First-principles data

GeSe (Cmcm, orthorhombic)
functional: r2SCAN+SOC
bandgap (r2SCAN, SOC included): 0.52 eV
lab value: GeSe (orthorhombic, Pnma): band gap 1.16 eV

Cs2Rb2CdSb2 (R-3m)
functional: r2SCAN+rVV10
average electron effective mass: 0.28 mₑ